[r2SCAN+U] Co₂AsO₆ [Pnn2], element: Li: theoretical E_g (Li-filled) = 1.62 eV